cubic Fe [Fm3̄m, no. 225]; PBE (remark: doubtful); volume of the unit cell: 41.26 Å³; number of atoms in the cell: 4; volume per atom: 10.32 Å³